Compound	Space group	Functional	Remark	Result
trigonal CsPu(AsO<sub>4</sub>)<sub>2</sub>	P-3	DFT-HSE06	-	calculated minimum vertical gap between the valence and conduction bands 2.63 eV
monoclinic C<sub>19</sub>H<sub>15</sub>NOS<sub>2</sub>	P2<sub>1</sub>	DFT-HSE06	-	calculated minimum vertical gap between the valence and conduction bands 4.10 eV; calculated energy gap including spin-orbit interaction 4.05 eV
triclinic C<sub>11</sub>H<sub>15</sub>BO<sub>3</sub>	P-1	DFT-HSE06	-	calculated minimum vertical gap between the valence and conduction bands 4.28 eV; calculated energy gap including spin-orbit interaction 4.27 eV
orthorhombic CaGaO(BO<sub>3</sub>)	Ccc2	DFT-HSE06	-	calculated minimum vertical gap between the valence and conduction bands 5.90 eV; calculated energy gap including spin-orbit interaction 5.83 eV
TlSmMo2O8	Pbcn	DFT-r2SCAN	4f levels left out	calculated minimum vertical gap between the valence and conduction bands 3.66 eV; calculated energy gap including spin-orbit interaction 3.53 eV; calculated smallest direct gap including spin–orbit coupling (SOC) 3.64 eV
trigonal K<sub>3</sub>Mg<sub>2</sub>NiF<sub>9</sub>	P-3m1	r2SCAN+U	-	calculated minimum vertical gap between the valence and conduction bands 5.50 eV
triclinic C<sub>13</sub>H<sub>21</sub>NaO<sub>4</sub>	P1	DFT-HSE06	-	calculated minimum vertical gap between the valence and conduction bands 5.23 eV; calculated energy gap including spin-orbit interaction 5.23 eV
K5H3Br2	C2/m	DFT-HSE06	-	calculated minimum vertical gap between the valence and conduction bands 4.74 eV; calculated energy gap including spin-orbit interaction 4.49 eV
LiVO(PO4)·2H2O	Cmce	r2SCAN+U	-	calculated minimum vertical gap between the valence and conduction bands 2.41 eV
rhombohedral Fe<sub>3</sub>Ga<sub>5</sub>O<sub>12</sub>	R3	DFT-HSE06	-	calculated minimum vertical gap between the valence and conduction bands 3.65 eV
InGeO3	P-31m	DFT-HSE06	-	calculated minimum vertical gap between the valence and conduction bands 3.01 eV
cubic ThCoBi	F-43m	DFT-HSE06	-	calculated minimum vertical gap between the valence and conduction bands 1.63 eV; calculated energy gap including spin-orbit interaction 0.97 eV; calculated smallest direct gap including spin–orbit coupling (SOC) 1.23 eV